With LDA, we obtain for ordered Ta0.5Nb0.5Bi (space group No. 44) a lowest Γ-point phonon frequency excluding acoustic modes (imaginary reported as negative) of 81.62 cm-1.
With PET-MAD-S 1.6 (machine-learned potential), we obtain for InBPSb (space group No. 160) a lowest Γ-point phonon frequency excluding acoustic modes (imaginary reported as negative) of 74.72 cm-1.
Calculations on ZrSiC2 (space group R3m) with SevenNet-l3i5 (machine-learned potential) yield a lowest Γ-point phonon frequency excluding acoustic modes (imaginary reported as negative) of 148.3 cm-1.
Calculations on CdKSb (space group No. 129) (-1% biaxial strain parallel to (001)) with PET-MAD-S 1.6 (machine-learned potential) yield a lowest Γ-point phonon frequency excluding acoustic modes (imaginary reported as negative) of 49.64 cm-1.
With PBEsol, we obtain for AlIrRhTi (space group No. 99) a lowest Γ-point phonon frequency excluding acoustic modes (imaginary reported as negative) of 125.4 cm-1.
With PBE, we obtain for ZnHgBeTe3 (space group No. 156) a lowest Γ-point phonon frequency excluding acoustic modes (imaginary reported as negative) of 25.29 cm-1.
Calculations on BaSnS3 (space group P63/mmc) with MACE-MPA-0 (machine-learned potential) yield a lowest Γ-point phonon frequency excluding acoustic modes (imaginary reported as negative) of -52.44 cm-1.
With PBEsol, we obtain for AlCuWTi (space group No. 216) a lowest Γ-point phonon frequency excluding acoustic modes (imaginary reported as negative) of 160.2 cm-1, an electron-phonon mass enhancement parameter λ of 0.308 and a conduction-electron mean free path at 300 K of 3.215 nm.
Calculations on NbTaN (space group No. 156) with PET-OMat-S (machine-learned potential) yield a lowest Γ-point phonon frequency excluding acoustic modes (imaginary reported as negative) of 91.92 cm-1.
Calculations on ordered Hf0.5Ti1.5AlC (space group No. 156) with PET-OMat-S (machine-learned potential) yield a lowest Γ-point phonon frequency excluding acoustic modes (imaginary reported as negative) of 74.84 cm-1.
Calculations on breithauptite (NiSb) (space group P63/mmc) with r2SCAN yield a lowest Γ-point phonon frequency excluding acoustic modes (imaginary reported as negative) of 131.4 cm-1, a phonon contribution to the basal-plane electrical resistivity at 300 K of 7.717 μΩ·cm, a c-axis electron-phonon resistivity at 300 K of 9.979 μΩ·cm, an electron-phonon mass enhancement parameter λ of 0.277 and a conduction-electron mean free path at 300 K of 12.86 nm.
Calculations on NbLaSr2O6 (space group No. 123) with PBE yield a lowest Γ-point phonon frequency excluding acoustic modes (imaginary reported as negative) of -291.4 cm-1.
Calculations on Sn3Se2Te (space group P-3m1) with LDA yield a lowest Γ-point phonon frequency excluding acoustic modes (imaginary reported as negative) of 36.90 cm-1.
With PET-MAD-S 1.6 (machine-learned potential), we obtain for L11 CuPt (space group No. 166) (+3% biaxial strain parallel to (0001)) a lowest Γ-point phonon frequency excluding acoustic modes (imaginary reported as negative) of 131.5 cm-1.
With r2SCAN, we obtain for LiFeP (space group P4/nmm) (-1.5% uniaxial strain along [001]) a lowest Γ-point phonon frequency excluding acoustic modes (imaginary reported as negative) of 248.8 cm-1.
With CHGNet 0.3.0+D3(BJ) (machine-learned potential), we obtain for Mg2PbN2 (space group No. 164) (lattice fixed to that of CaMg2N2) a lowest Γ-point phonon frequency excluding acoustic modes (imaginary reported as negative) of 109.4 cm-1.
Calculations on cubic BiK3 (space group No. 225) with PBEsol yield a lowest Γ-point phonon frequency excluding acoustic modes (imaginary reported as negative) of 55.74 cm-1.
With PET-MAD-S 1.6 (machine-learned potential), we obtain for CaCN2 (space group No. 166) a lowest Γ-point phonon frequency excluding acoustic modes (imaginary reported as negative) of 253.4 cm-1.
With r2SCAN, we obtain for L12 PdCu3 (space group Pm-3m) (+1.6% biaxial strain in the (001) plane, other dimensions held) a lowest Γ-point phonon frequency excluding acoustic modes (imaginary reported as negative) of 135.8 cm-1.
With r2SCAN, we obtain for Al2RhTi (space group No. 187) a lowest Γ-point phonon frequency excluding acoustic modes (imaginary reported as negative) of 136.0 cm-1.
With PBEsol, we obtain for PtLi2Cl6 (space group No. 225) a lowest Γ-point phonon frequency excluding acoustic modes (imaginary reported as negative) of -180.8 cm-1, an average ε∞ of 3.794, a static refractive index n(0) averaged over directions of 1.948 and a birefringence (ne − no) of 0.000.
With PBE, we obtain for a 2D slab of CaH2O2 a lowest Γ-point phonon frequency excluding acoustic modes (imaginary reported as negative) of 233.1 cm-1.
With PET-OMat-S (machine-learned potential), we obtain for ZnCa2P2 (space group No. 139) a lowest Γ-point phonon frequency excluding acoustic modes (imaginary reported as negative) of 65.70 cm-1.
Calculations on layered perovskite MgK2F4 with r2SCAN yield a lowest Γ-point phonon frequency excluding acoustic modes (imaginary reported as negative) of 120.4 cm-1.
When AlCuO2 (R-3m) is measured, the thermal conductivity is 3.5 W/(m K) (delafossite, 298 K). With PBEsol, we obtain for delafossite AlCuO2 (space group No. 166) a lowest Γ-point phonon frequency excluding acoustic modes (imaginary reported as negative) of 154.8 cm-1, a κl,avg (300 K) of 60.78 W/m-K, a basal-plane (⊥ c) lattice thermal conductivity at T = 300 K of 55.63 W/m-K, a c-axis phonon thermal conductivity κph at T = 300 K of 71.07 W/m-K and an isotropic average of the lattice thermal conductivity tensor at 300 K in the absence of isotopic disorder of 61.62 W/m-K.
With PET-OMAD-S (machine-learned potential), we obtain for BAlP2 (space group No. 156) a lowest Γ-point phonon frequency excluding acoustic modes (imaginary reported as negative) of 62.86 cm-1.
Calculations on L12 Pd3La (space group No. 221) with PBEsol yield a lowest Γ-point phonon frequency excluding acoustic modes (imaginary reported as negative) of 101.6 cm-1, an electron-phonon mass enhancement parameter λ of 0.114 and a conduction-electron mean free path at 300 K of 27.41 nm.
With PBEsol, we obtain for Heusler AlPd2Ti (space group No. 225) (remark: doubtful: differences from other cells or methods may come from unequal k-meshes, smearings or other settings) a lowest Γ-point phonon frequency excluding acoustic modes (imaginary reported as negative) of 68.69 cm-1.
With PBEsol, we obtain for CsSnP (space group P4/nmm) a lowest Γ-point phonon frequency excluding acoustic modes (imaginary reported as negative) of 24.69 cm-1.
Calculations on Al3PAs2 (space group No. 156) (-1% biaxial strain parallel to (10-10)) with PBEsol yield a lowest Γ-point phonon frequency excluding acoustic modes (imaginary reported as negative) of 62.78 cm-1, a κl,avg (300 K) of 46.13 W/m-K, a basal-plane (⊥ c) lattice thermal conductivity at T = 300 K of 50.92 W/m-K, a c-axis phonon thermal conductivity κph at T = 300 K of 36.54 W/m-K and an isotropic average of the lattice thermal conductivity tensor at 300 K in the absence of isotopic disorder of 46.13 W/m-K.
With MACE-MPA-0 (machine-learned potential), we obtain for Al3NiPtIr (space group No. 99) a lowest Γ-point phonon frequency excluding acoustic modes (imaginary reported as negative) of 64.14 cm-1.
Calculations on β′-AlNi2Ti with EAM (force field) yield a lowest Γ-point phonon frequency excluding acoustic modes (imaginary reported as negative) of 169.0 cm-1.